Calculated properties

According to r²SCAN, Rh2Pt9Zn [#123] has a Rh-4d N(EF) per eV per Rh atom of 1.91, a Pt-5d N(EF) per eV per Pt atom of 1.20 and a Zn-3d N(EF) per eV per Zn atom of 0.010.
According to r²SCAN, RhPd5Sn2 [#55] has a Rh-4d N(EF) per eV per Rh atom of 1.72, a Pd-4d N(EF) per eV per Pd atom of 0.58, a Sn-5s N(EF) per eV per Sn atom of 0.17 and a Sn-5p N(EF) per eV per Sn atom of 0.22.
At the r2SCAN+rVV10 level, CaAuBi2 [#139] shows a Ca-3d N(EF) per eV per Ca atom of 0.29, an Au-5d N(EF) per eV per Au atom of 0.12, a Bi-6s N(EF) per eV per Bi atom of 0.030 and a Bi-6p N(EF) per eV per Bi atom of 0.62.
According to r²SCAN, BaMg3Sn3 [P21/m] has a Ba-5d N(EF) per eV per Ba atom of 0.17, a Sn-5s N(EF) per eV per Sn atom of 0.026 and a Sn-5p N(EF) per eV per Sn atom of 0.30.
At the r²SCAN level, Na2HgIn3 [#25] shows a Hg-5d N(EF) per eV per Hg atom of 0.015, an In-5s N(EF) per eV per In atom of 0.046 and an In-5p N(EF) per eV per In atom of 0.52.
At the r2SCAN+rVV10 level, NiMnTe4 [P2/m] shows a Ni-3d N(EF) per eV per Ni atom of 0.35, a Mn-3d N(EF) per eV per Mn atom of 0.25, a Te-5s N(EF) per eV per Te atom of 0.015 and a Te-5p N(EF) per eV per Te atom of 0.43.
According to r²SCAN, ZrZnIn [#38] has a Zr-4d N(EF) per eV per Zr atom of 0.89, a Zn-3d N(EF) per eV per Zn atom of 0.012, an In-5s N(EF) per eV per In atom of 0.011 and an In-5p N(EF) per eV per In atom of 0.23.
At the r²SCAN level, C14 Laves phase SmRe2 shows a Sm-5d N(EF) per eV per Sm atom of 0.36 and a Re-5d N(EF) per eV per Re atom of 0.86.